Computed values

formula & symmetry & method & result \\
\hline
ε-TiH2 & I4/mmm & rev-vdW-DF2 & cell volume (Z = 2) 42.62 Å³ \\
NaLi$_{3}$Sr$_{2}$Se$_{4}$ & Cm, no. 8 & LDA & unit-cell volume (20 atoms) 463.9 Å³ \\